First-principles data

With r²SCAN, we obtain for potassium metaarsenite (KAsO2) (space group Pbcm) an energy above hull of 0.0 meV/atom, a cohesive energy of 4.02 eV/atom and a density of 3.37 g/cm³. With optB88-vdW, we obtain for SnSiSSe3 (space group P3m1) (on the lattice of SnGeSSe3) a calculated band gap of 0.30 eV. With r²SCAN, we obtain for LaNiSiH (space group P4/nmm) a mean Bader basin volume (La) of 21.4 Å³, a mean Bader basin volume (Ni) of 14.3 Å³, a mean Bader basin volume (Si) of 19.5 Å³ and a mean Bader basin volume (H) of 9.2 Å³. Calculations on SrPtCuAl5 (space group Imm2) with r²SCAN yield a resistivity times mean free path along worst axis of 19.8 ×10⁻¹⁶ Ω m². Calculations on the (011) surface of BaTeSe3 (space group Pnma) (ending in half a plane of Te over Se, from the bulk band edges) with HSE06 yield a surface electron affinity of 3.81 eV. Calculations on Au4InSnSb2 (space group I4/mmm) with r²SCAN yield a field gradient Vzz (In) of 4.62 ×10²¹ V/m², a field gradient's asymmetry (In) of 0.00, a quadrupole coupling size (In) of 86.2 MHz, a highest NQR line (In) of 14.4 MHz, a field gradient Vzz (Sn) of 10.3 ×10²¹ V/m² and a field gradient's asymmetry (Sn) of 0.00. With r2SCAN with HSE06 band edges, we obtain for manganese substituting for zirconium (Mn(Zr)) in Ba3Zr2O7 (space group I4/mmm) (optimal growth conditions for forming the defect) (remark: further charges may be stable) a formation energy with Fermi level at valence band top (charge +1) of -0.20 eV, a formation energy with Fermi level at valence band top (charge -1) of 3.32 eV and a formation energy with Fermi level at valence band top (charge -2) of 6.80 eV. Calculations on C20H40Ag2N2O6S8 (space group P-1) with r2SCAN+rVV10 yield a distance to the next valence band of 0.06 eV. Calculations on CoNiSi4 (space group R-3m) with r²SCAN (remark: without LO-TO splitting) yield a highest zone-center phonon of 398 cm⁻¹. With r²SCAN, we obtain for a neutral Sn vacancy in LaSn (space group Cmcm) (Sn-rich) a formation energy of 2.62 eV. With r2SCANh, we obtain for NaNbO2F2 (space group P21) an electronic permittivity of 3.17, a lowest optical vibration at Γ of 76 cm⁻¹ and a highest vibration at Γ, with the longitudinal shift of 937 cm⁻¹. With r2SCAN+rVV10, we obtain for amorphous Si89La11 oxide (remark: a learned potential made the glass) a Cahill-Pohl minimum thermal conductivity at 300 K of 0.97 W/(m K), a Cahill-Pohl minimum thermal conductivity at high temperature of 1.1 W/(m K), a longitudinal speed of sound of 5.31 km/s and a transverse speed of sound of 3.18 km/s.